HSE06 gives monoclinic Ge2 Y1 (P2_1/m, #11) a cell volume of 128.3 Å³ and a number of atoms in the cell of 6.

r2SCAN gives trigonal Ba3 Fe1 Nb2 O9 (P-3m1, #164) a cell volume of 205.3 Å³, a number of formula units Z of 1 and a volume per atom of 13.69 Å³.

PET-MAD-S 1.6 (machine-learned potential) gives Cs2Na2Mg4SbAs3 (I4mm) a cell volume of 726.8 Å³, a number of atoms in the cell of 24 and a volume per atom of 30.29 Å³.

r2SCAN predicts that CaMg2Au3 (P4/mmm) has a cell volume (6 atoms) of 116.8 Å³.

r2SCAN+rVV10 gives hexagonal Ca1 Cu1 P1 (P6_3/mmc, #194) a cell volume of 108.7 Å³ and a number of formula units Z of 2.

r2SCAN predicts that tetragonal As3 Ca1 Rh4 Sr2 (P-4m2, #115) has a cell volume of 195.6 Å³, a number of atoms in the cell of 10 and a volume per atom of 19.56 Å³.

LDA predicts that Ga2AlBAs4 (R3m) has a cell volume (hexagonal axes, Z = 3) of 479.5 Å³ and a volume per atom of 19.98 Å³.

optPBE-vdW predicts that orthorhombic Ni2 Si2 Ti1 Zr1 (Amm2, #38) has a cell volume of 180.7 Å³, a number of formula units Z of 2 and a volume per atom of 15.05 Å³.

r2SCAN gives monoclinic Ag1 F4 Na1 O4 V2 (P2/c, #13) a cell volume (Z = 2) of 295.7 Å³.

PBE+D3 gives Cs2SnP2Se6 (P21/c) a cell volume (44 atoms) of 1431 Å³.

r2SCAN gives tetragonal Ag1 Cl2 Li1 (I-42d, #122) a cell volume (Z = 4) of 371.5 Å³.

PET-OMAD-S (machine-learned potential) predicts that cubic Mg2 Sr1 (Fd-3m, #227) has a cell volume of 733.3 Å³, a number of atoms in the cell of 24 and a volume per atom of 30.55 Å³.

r2SCAN+rVV10 predicts that tetragonal Ce1 In5 Rh1 (P4/mmm, #123) has a cell volume (Z = 1) of 162.7 Å³.

PET-OMat-S (machine-learned potential) gives monoclinic Au1 Ni3 Zn1 (C2/c, #15) a cell volume (Z = 4) of 254.3 Å³ and a volume per atom of 12.72 Å³.

r2SCAN+D3(BJ) gives monoclinic Bi1 S12 Sb7 (Pm, #6) a cell volume of 490.4 Å³, a number of atoms in the cell of 20 and a volume per atom of 24.52 Å³.

r2SCAN+rVV10 gives trigonal Ba1 Cd2 Cl6 (P-31m, #162) a cell volume (9 atoms) of 261.4 Å³.

PET-OMAD-S (machine-learned potential) gives ZnInGa (P4/nmm) a cell volume of 115.9 Å³ and a number of formula units Z of 2.

PBEsol gives rhombohedral copper fluorosilicate (R-3, #148) a cell volume (hexagonal axes) of 265.5 Å³ and a number of formula units Z of 3.

r2SCAN predicts that tetragonal At1 F5 Pb2 Ra1 (P4/nmm, #129) has a cell volume of 384.7 Å³ and a number of formula units Z of 2.

PBE predicts that CsGaTeS (Cc) has a cell volume (Z = 4) of 623.5 Å³.

r2SCAN gives monoclinic Al3 Ga2 Sc1 (C2/c, #15) a cell volume (24 atoms) of 407.0 Å³.

PET-OMat-S (machine-learned potential) gives cubic Cd1 Mg3 Se4 (P-43m, #215) a cell volume of 221.3 Å³, a number of formula units Z of 1 and a volume per atom of 27.66 Å³.

r2SCAN+rVV10 predicts that orthorhombic As1 Ba2 La2 P1 (Imma, #74) has a cell volume of 767.6 Å³ and a number of formula units Z of 4.

r2SCAN gives triclinic Bi7 Cr3 Cs3 Sb2 (P1, #1) a cell volume of 574.1 Å³, a number of atoms in the cell of 15 and a volume per atom of 38.27 Å³.

PBE predicts that anatase hafnia has a cell volume of 169.7 Å³, a number of atoms in the cell of 12 and a volume per atom of 14.14 Å³.

r2SCAN predicts that monoclinic Si1 Sn1 W1 (Cm, #8) has a cell volume (Z = 8) of 396.7 Å³ and a volume per atom of 16.53 Å³.

r2SCAN+rVV10 gives monoclinic F2 Ga1 H2 N1 (C2/m, #12) a cell volume of 249.8 Å³, a number of formula units Z of 4 and a volume per atom of 10.41 Å³.

PBE predicts that CdHfBi2 (R-3m) has a cell volume (hexagonal axes, Z = 3) of 351.8 Å³.

PBEsol gives Cu3InSn3Bi (Pmm2) a cell volume of 175.9 Å³ and a number of atoms in the cell of 8.

HSE06 predicts that Sr2Ca6Si3Ge (Pm) has a cell volume (12 atoms) of 351.0 Å³ and a volume per atom of 29.25 Å³.

PET-OMat-S (machine-learned potential) gives Pt3NiGeSi3 (Pm) a cell volume (Z = 1) of 119.5 Å³ and a volume per atom of 14.93 Å³.

MACE-MPA-0 (machine-learned potential) gives monoclinic As2 Ba1 Mn1 O8 (C2/m, #12) a cell volume (24 atoms) of 362.3 Å³.